At the G0W0@r2SCAN level, Zn2AlO2N (Cmc21) shows a calculated band gap by G0W0 of 3.75 eV.